According to SevenNet-0 (machine-learned potential), CaCuAuSn2 [P1] has a conventional cell volume (20 atoms) of 467.8 Å³.

At the vdW-DF-cx level, rhombohedral AgCu [R-3m, rhombohedral] shows a cell volume (hexagonal axes) of 85.96 Å³ and a number of formula units Z of 3.

At the PET-OMat-S (machine-learned potential) level, Pb4GeSn3 [P2] shows a unit cell volume of 306.3 Å³ and a number of formula units Z of 1.

According to r²SCAN, tetragonal FeCo2Al3 [P4/mmm, tetragonal] has a cell volume of 70.56 Å³ and a number of atoms in the cell of 6.

According to r2SCAN+SOC, orthorhombic Ta2NbWCu2 [Cmmm, orthorhombic] has a unit cell volume (Z = 2) of 187.6 Å³.

At the r²SCAN level, NaNbO3 [P63/m] shows a unit cell volume (20 atoms) of 267.8 Å³.

According to MS2, CsCl-type ScIr has a unit-cell volume of 32.80 Å³ and a number of formula units Z of 1.

At the r²SCAN level, Ca2Fe2Ni15 [R-3m] shows a unit cell volume (hexagonal axes, 57 atoms) of 712.5 Å³.